formula & symmetry & case & method & d$_{max}$ from Ga to its first coordination shell [Å] \\
\hline
InGa2AlAs4 & Pm & +0.75% uniaxial strain along [100] & r2SCAN & 2.514 \\